Calculated properties

[r²SCAN+rVV10] amorphous Zr41Hf37La22 oxide (remark: a learned potential made the glass; this method failed its lab check; its conductivities tend to be low): Allen-Feldman thermal conductivity at 300 K = 0.819 W/(m K), thermal diffusivity at 300 K = 0.342 mm²/s
[r²SCAN+rVV10] amorphous Ge50Pb50 oxide (remark: a learned potential made the glass; this method failed its lab check; its conductivities tend to be low): Allen-Feldman thermal conductivity at 300 K = 0.397 W/(m K), thermal diffusivity at 300 K = 0.204 mm²/s
[r²SCAN+rVV10] a-As25S75 (remark: a learned potential made the glass; this method failed its lab check; its conductivities tend to be low): Allen-Feldman thermal conductivity at 300 K = 0.153 W/(m K), thermal diffusivity at 300 K = 0.113 mm²/s
[r²SCAN+rVV10] amorphous 46.8HfO2·21.3La2O3·20.6Al2O3·11.3SiO2 (remark: a learned potential made the glass; this method failed its lab check; its conductivities tend to be low): Allen-Feldman thermal conductivity at 300 K = 0.743 W/(m K), thermal diffusivity at 300 K = 0.329 mm²/s
[r²SCAN+rVV10] amorphous 93.6HfO2·6.4Y2O3 (remark: a learned potential made the glass; this method failed its lab check; its conductivities tend to be low): Allen-Feldman thermal conductivity at 300 K = 0.843 W/(m K), thermal diffusivity at 300 K = 0.333 mm²/s
[r²SCAN+rVV10] a-Si0.78La0.22O1.046N0.563 (remark: a learned potential made the glass; this method failed its lab check; its conductivities tend to be low): Allen-Feldman thermal conductivity at 300 K = 0.773 W/(m K), thermal diffusivity at 300 K = 0.404 mm²/s
[r²SCAN+rVV10] amorphous Si81Al13B6 oxide (remark: a learned potential made the glass; this method failed its lab check; its conductivities tend to be low): Allen-Feldman thermal conductivity at 300 K = 0.925 W/(m K), thermal diffusivity at 300 K = 0.559 mm²/s
[r²SCAN+rVV10] amorphous 83.7ZrO2·12.2Ta2O5·4.1Lu2O3 (remark: a learned potential made the glass; this method failed its lab check; its conductivities tend to be low): Allen-Feldman thermal conductivity at 300 K = 0.916 W/(m K), thermal diffusivity at 300 K = 0.372 mm²/s